DFT-LDA predicts that Au5Al (space group P-62m) has an average DOS within approximately ±0.4 eV of the Fermi level of 0.275 states/eV per atom.
DFT (PBEsol) predicts that HfOsIrAl (space group F-43m) has a volume per atom of 15.3 Å3/atom.
r2SCAN meta-GGA predicts that YPtGe (space group P-6m2) has a wavelength at the reflectance minimum of 400 nm and a reflectance at the dip minimum of 32 %.
r2SCAN meta-GGA gives BaMn2C2 (space group I4/mmm) a maximum ρλ over the transport axes of 50.1 ×10⁻¹⁶ Ω m².
r2SCAN meta-GGA gives Li2Mg2NiRhIn2 (space group P-4m2) a mean Bader basin volume V_Bader of Li of 3.4 Å^3, a mean Bader basin volume V_Bader of Mg of 6.6 Å^3, a mean Bader basin volume V_Bader of Ni of 23.9 Å^3, a mean Bader basin volume V_Bader of Rh of 30.4 Å^3 and a mean Bader basin volume V_Bader of In of 26.6 Å^3.
r2SCAN meta-GGA gives HgIn4P4S (space group I-4) an enthalpy of formation of -0.34 eV atom⁻¹.
r²SCAN+SOC gives fluorite-type PtSn2 an average DOS within approximately ±0.2 eV of the Fermi level of 0.314 states/eV per atom and a Fermi-surface average of vF of 8.593 10⁵ m/s.
r²SCAN+rVV10 gives PtSnSbS4Cl3 (space group P-1) a total magnetic moment per atom of 0.00 μB per atom.
r²SCAN+U gives NaRuMo2O8 (space group C2/m) a computed minimum direct band gap of 0.53 eV.
r2SCAN meta-GGA predicts that CuGaGeS4 (space group I-4) has a bulk modulus B0 of 52 GPa.
r2SCAN meta-GGA predicts that Pb2YNbO6 (space group C2/m) ((001) plane strained biaxially by +2.4%) has a volume per atom of 14.7 Å3/atom.
r2SCAN meta-GGA gives CsNa2P (space group Pmmn) a r2SCAN Eg w/o SOC of 0.80 eV.